First-principles data

We ran DFT (r2SCAN) on AmSiF7 (P21) and found that its sizes of spin moments (with spin-orbit coupling, Am) is 5.23 μB and its net spin moment (with spin-orbit coupling) is 5.84 μB per formula unit.